[r2SCAN] LaYMg4 (space group F-43m): mean atoms-in-molecules (AIM) basin volume for La = 31.3 Å3, mean atoms-in-molecules (AIM) basin volume for Y = 24.5 Å3, mean atoms-in-molecules (AIM) basin volume for Mg = 26.8 Å3
[r2SCAN] CaSc3Se4 (space group P4/mmm): mean atoms-in-molecules (AIM) basin volume for Ca = 12.5 Å3, mean atoms-in-molecules (AIM) basin volume for Sc = 12.0 Å3, mean atoms-in-molecules (AIM) basin volume for Se = 31.1 Å3
[r²SCAN+rVV10] Sr2InSnSe5 (space group Cmc21): mean atoms-in-molecules (AIM) basin volume for Sr = 19.6 Å3, mean atoms-in-molecules (AIM) basin volume for In = 19.5 Å3, mean atoms-in-molecules (AIM) basin volume for Sn = 20.8 Å3, mean atoms-in-molecules (AIM) basin volume for Se = 33.6 Å3
[r2SCAN] Ti2Si2AsSe (space group P4mm): mean atoms-in-molecules (AIM) basin volume for Ti = 9.8 Å3, mean atoms-in-molecules (AIM) basin volume for Si = 16.5 Å3, mean atoms-in-molecules (AIM) basin volume for As = 21.2 Å3, mean atoms-in-molecules (AIM) basin volume for Se = 21.7 Å3
[r2SCAN] NaIr4S8 (space group Cm): mean atoms-in-molecules (AIM) basin volume for Na = 10.8 Å3, mean atoms-in-molecules (AIM) basin volume for Ir = 15.6 Å3, mean atoms-in-molecules (AIM) basin volume for S = 20.1 Å3
[r2SCAN] YZr3Ir2 (space group Pmc21): mean atoms-in-molecules (AIM) basin volume for Y = 15.8 Å3, mean atoms-in-molecules (AIM) basin volume for Zr = 15.7 Å3, mean atoms-in-molecules (AIM) basin volume for Ir = 32.7 Å3
[r2SCAN] Ni8As2P (space group Immm): mean atoms-in-molecules (AIM) basin volume for Ni = 10.6 Å3, mean atoms-in-molecules (AIM) basin volume for As = 14.3 Å3, mean atoms-in-molecules (AIM) basin volume for P = 12.6 Å3
[r2SCAN] PuCdPN (space group R-3m): mean atoms-in-molecules (AIM) basin volume for Pu = 18.5 Å3, mean atoms-in-molecules (AIM) basin volume for Cd = 18.6 Å3, mean atoms-in-molecules (AIM) basin volume for P = 23.2 Å3, mean atoms-in-molecules (AIM) basin volume for N = 14.1 Å3
[r2SCAN] Y5Rh2Sb (space group I4/mcm): mean atoms-in-molecules (AIM) basin volume for Y = 18.8 Å3, mean atoms-in-molecules (AIM) basin volume for Rh = 32.4 Å3, mean atoms-in-molecules (AIM) basin volume for Sb = 42.9 Å3
[r2SCAN] BiTiSe2 (space group P2/c): mean atoms-in-molecules (AIM) basin volume for Bi = 33.4 Å3, mean atoms-in-molecules (AIM) basin volume for Ti = 9.9 Å3, mean atoms-in-molecules (AIM) basin volume for Se = 28.0 Å3
[r²SCAN+U] Rb6ZnCoO5 (space group Cm): mean atoms-in-molecules (AIM) basin volume for Rb = 26.9 Å3, mean atoms-in-molecules (AIM) basin volume for Zn = 15.9 Å3, mean atoms-in-molecules (AIM) basin volume for Co = 17.9 Å3, mean atoms-in-molecules (AIM) basin volume for O = 18.9 Å3
[r²SCAN+rVV10] Zr(IO3)4 (space group P4/n): mean atoms-in-molecules (AIM) basin volume for Zr = 9.7 Å3, mean atoms-in-molecules (AIM) basin volume for I = 16.2 Å3, mean atoms-in-molecules (AIM) basin volume for O = 14.6 Å3
[r2SCAN] Ca3Si5 (space group Fdd2): mean atoms-in-molecules (AIM) basin volume for Ca = 14.3 Å3, mean atoms-in-molecules (AIM) basin volume for Si = 27.3 Å3
[r²SCAN+rVV10] C20H24N2 (space group P-1): mean atoms-in-molecules (AIM) basin volume for C = 9.9 Å3, mean atoms-in-molecules (AIM) basin volume for H = 6.9 Å3, mean atoms-in-molecules (AIM) basin volume for N = 15.2 Å3
[r²SCAN+rVV10] CaGd2Te4 (space group P2/m): mean atoms-in-molecules (AIM) basin volume for Ca = 14.7 Å3, mean atoms-in-molecules (AIM) basin volume for Gd = 18.7 Å3, mean atoms-in-molecules (AIM) basin volume for Te = 47.5 Å3
[r²SCAN+rVV10] GaPSe2S2 (space group P222): mean atoms-in-molecules (AIM) basin volume for Ga = 13.4 Å3, mean atoms-in-molecules (AIM) basin volume for P = 12.9 Å3, mean atoms-in-molecules (AIM) basin volume for Se = 34.7 Å3, mean atoms-in-molecules (AIM) basin volume for S = 31.9 Å3
[r²SCAN+rVV10] MgI2·2H2O (space group C2/m): mean atoms-in-molecules (AIM) basin volume for Mg = 5.7 Å3, mean atoms-in-molecules (AIM) basin volume for O = 19.5 Å3, mean atoms-in-molecules (AIM) basin volume for H = 2.5 Å3, mean atoms-in-molecules (AIM) basin volume for I = 50.2 Å3
[r2SCAN] Cs2Li2CeO4 (space group C2/m): mean atoms-in-molecules (AIM) basin volume for Cs = 30.4 Å3, mean atoms-in-molecules (AIM) basin volume for Li = 3.0 Å3, mean atoms-in-molecules (AIM) basin volume for Ce = 16.1 Å3, mean atoms-in-molecules (AIM) basin volume for O = 16.9 Å3
[r2SCAN] Sr2CoGe2 (space group C2/m): mean atoms-in-molecules (AIM) basin volume for Sr = 20.7 Å3, mean atoms-in-molecules (AIM) basin volume for Co = 18.3 Å3, mean atoms-in-molecules (AIM) basin volume for Ge = 31.4 Å3
[r²SCAN+U] NaPu2Br6 (space group R3): mean atoms-in-molecules (AIM) basin volume for Na = 10.0 Å3, mean atoms-in-molecules (AIM) basin volume for Pu = 23.5 Å3, mean atoms-in-molecules (AIM) basin volume for Br = 43.1 Å3
[r2SCAN] VCrGe (space group Pnma): mean atoms-in-molecules (AIM) basin volume for V = 11.7 Å3, mean atoms-in-molecules (AIM) basin volume for Cr = 12.3 Å3, mean atoms-in-molecules (AIM) basin volume for Ge = 18.5 Å3
[r2SCAN] CaIn4Ga2 (space group Cmmm): mean atoms-in-molecules (AIM) basin volume for Ca = 16.7 Å3, mean atoms-in-molecules (AIM) basin volume for In = 26.0 Å3, mean atoms-in-molecules (AIM) basin volume for Ga = 26.1 Å3
[r2SCAN] Pd2ZnAl (space group P4/mmm): mean atoms-in-molecules (AIM) basin volume for Pd = 19.3 Å3, mean atoms-in-molecules (AIM) basin volume for Zn = 11.6 Å3, mean atoms-in-molecules (AIM) basin volume for Al = 6.1 Å3
[r²SCAN+rVV10] EuGeBr4 (space group C2): mean atoms-in-molecules (AIM) basin volume for Eu = 21.3 Å3, mean atoms-in-molecules (AIM) basin volume for Ge = 19.1 Å3, mean atoms-in-molecules (AIM) basin volume for Br = 38.9 Å3